Computed values

We ran DFT-r2SCAN on Na2Cr2O7 in P-1 and found that its bulk modulus B_0 is 24 GPa.